With r2SCAN+rVV10, we obtain for the random-alloy phase of Sb$_2$S$_{2.25}$Se$_{0.75}$ [Pnma] a mean nearest-neighbor Sb–S bond distance of 2.58 Å and a mean nearest-neighbor Sb–Se bond distance of 2.70 Å.
With HISS, we obtain for BeCd$_2$ZnS$_4$ [R3m] a calculated band gap of 3.1 eV.
With r2SCAN+U, we obtain for Ba$_4$TiRe$_2$O$_{12}$ [R$\bar{3}$m] an atomic volume of 14 Å³ per atom.
Calculations on GaSbS$_3$ [P2$_1$/c] with r2SCAN+rVV10 yield a S 3p PDOS per atom integrated over occupied states of 4.6 and a DOS-weighted average of E − E$_{VBM}$ over occupied S 3p states of -2.39 eV.
With r2SCAN+rVV10, we obtain for RuMo2Te4 [P-1] an elastic stiffness constant C$_{24}$ of -1.8 GPa, an elastic stiffness constant C$_{25}$ of 2.8 GPa, an elastic stiffness constant C$_{26}$ of -5.8 GPa, an elastic stiffness constant C$_{34}$ of -0.3 GPa, an elastic stiffness constant C$_{35}$ of -11.8 GPa and an elastic stiffness constant C$_{36}$ of 1.7 GPa.
Calculations on Sr$_2$PtO$_4$ [Cmce] with DFT-r2SCAN yield an energy spacing of the two uppermost valence bands of 0.35 eV.
With DFT-r2SCAN, we obtain for La$_2$Au$_6$Ge$_3$ [P$\bar{6}$2m] a calculated band gap with SOC of 0.00 eV.
With RPBE, we obtain for the Co$_5$Ni$_4$ (3 0 1) surface [I4/mmm] an E$_{ads}$(O) from RPBE of 0.08 eV, a CO adsorption energy (RPBE) of -1.42 eV and an E$_{ads}$(O) − E$_{ads}$(CO) (RPBE) of 1.49 eV.
Calculations on Mg$_8$PdAu$_2$ [C2/m] with DFT-r2SCAN yield an average Bader volume per Mg atom of 7.6 Å3, an average Bader volume per Pd atom of 52.2 Å3 and an average Bader volume per Au atom of 49.6 Å3.
Calculations on Y$_3$OsO$_7$ [C222$_1$] with r2SCAN shifted to the HSE06 gap yield a real part of the refractive index for E ∥ a at 589 nm of 2.26, a refractive index along the b axis at 589 nm of 2.25 and a c-axis refractive index at 589 nm of 2.30.
With r2SCAN+rVV10, we obtain for the iridium ditelluride–1L titanium trisulfide interface a sheet-to-surface distance of 3.258 Å and a WF of the contact of 5.165 eV.
With phonons alone in r2SCAN, at 300 K, we obtain for Sc$_4$AsSe$_3$ [P6$_3$/mmc] (spin-orbit: if heavy) a ρ$_{ph}$(300 K) from r2SCAN with any SOC correction of 31.13 μΩ-cm and a r2SCAN electron mean free path at 300 K, including any spin-orbit correction of 7.5 nm.
Calculations on positive charge carriers (holes) in scheelite-type KIO$_4$ with r2SCAN+SOC (remark: The holes are so heavy that they may hop rather than move in bands, which the calculation assumes) yield a 900 K Seebeck coefficient when doped to 1e+18 carriers per cubic centimeter of 937 uV/K, a 900 K Seebeck coefficient when doped to 1e+19 carriers per cubic centimeter of 739 uV/K, a 900 K Seebeck coefficient when doped to 1e+20 carriers per cubic centimeter of 541 uV/K and a 900 K Seebeck coefficient when doped to 1e+21 carriers per cubic centimeter of 342 uV/K.
Calculations on NiPd5Zn6 [Cmmm] with DFT-r2SCAN yield a main component V$_{zz}$ of the EFG tensor at Ni of 1.59 ×10²¹ V/m², a (V$_{xx}$ − V$_{yy}$)/V$_{zz}$ at the Ni site of 0.06, a magnitude of the Ni quadrupole coupling constant of 6.25 MHz and a highest Ni NQR frequency of 3.12 MHz.
With DFT-r2SCAN, we obtain for Na$_2$FeSe$_2$ [Ibam] a formation energy per atom of -1.0 eV atom⁻¹.